Calculated properties

r²SCAN+rVV10 with HSE06 band edges gives vanadium substituting for As in stibioclaudetite (SbAsO₃) a no. of unpaired e⁻ (charge +2) of 0.00, a no. of unpaired e⁻ (charge +1) of 1, a no. of unpaired e⁻ (charge 0) of 2, a no. of unpaired e⁻ (charge -2) of 2 and a no. of unpaired e⁻ (charge -4) of 2.

r²SCAN with HSE06 band edges gives a missing In atom (VIn) in garnet-type Ca₃In₂Si₃O₁₂ a no. of unpaired e⁻ (charge -2) of 1 and a no. of unpaired e⁻ (charge -3) of 0.00.

r²SCAN with HSE06 band edges gives an O interstitial (Oᵢ) in Na₁₄Cd₂O₉ [P-3] a no. of unpaired e⁻ (charge +1) of 1, a no. of unpaired e⁻ (charge 0) of 0.00 and a no. of unpaired e⁻ (charge -1) of 1.

r²SCAN+rVV10 with HSE06 band edges gives C on O's site in VO(PO4) [P4/n] (site 2c at 0.25 0.25 0.75) a no. of unpaired e⁻ (charge +4) of 0.00, a no. of unpaired e⁻ (charge +3) of 1 and a no. of unpaired e⁻ (charge -1) of 1.

r²SCAN+rVV10 with HSE06 band edges predicts that a missing C atom (VC) in C₁₅H₁₀CdO₆ [P2/c] (4g site at (0.24, 0.37, 0.13)) has a no. of unpaired e⁻ (charge +1) of 1 and a no. of unpaired e⁻ (charge 0) of 0.00.

r²SCAN with HSE06 band edges predicts that a missing S atom (Va_S) in sulvanite Cu₃VS₄ [P-43m] (remark: further charges may be stable) has a no. of unpaired e⁻ (charge +1) of 1 and a no. of unpaired e⁻ (charge 0) of 0.00.

r²SCAN with HSE06 band edges predicts that a H interstitial defect (Hᵢ) in ZnRhF₅ [C2/c] has a no. of unpaired e⁻ (charge +1) of 0.00, a no. of unpaired e⁻ (charge 0) of 1 and a no. of unpaired e⁻ (charge -1) of 0.00.

r²SCAN with HSE06 band edges predicts that a Li interstitial defect (Liᵢ) in gamma-TeO₂ (remark: further charges may be stable) has a no. of unpaired e⁻ (charge +1) of 0.00 and a no. of unpaired e⁻ (charge 0) of 1.